At the r²SCAN+SOC level, RhSbS4 (#12) (remark: The undoped crystal's own electrons and holes change the coefficient by 10 μV/K or more up to 10¹⁸ per cm³ at 900 K, and the second set's often at heavier doping and lower temperature too. Those values hang on the gap, and on giving electrons and holes the same relaxation time. r2SCAN usually makes a gap too narrow. HSE06 gives these bands a gap of 1.69 eV) shows a undoped Seebeck coefficient with scattering by density of states (600 K) of 76 μV/K and a undoped Seebeck coefficient with scattering by density of states (900 K) of 18 μV/K.